- Ru11Ni (Pmm2): GFN1-xTB (tight binding) unit cell volume (12 atoms) 167.5 Å³
- MnFeSnSb2(PO4)6 (R3, rhombohedral): r2SCAN+U unit cell volume (hexagonal axes, 105 atoms) 1348 Å³
- BaAlSiF (P4/nmm, tetragonal): PET-MAD-S 1.6 (machine-learned potential) unit cell volume (8 atoms) 174.0 Å³
- CsSnH (Ama2): r²SCAN unit cell volume (12 atoms) 413.4 Å³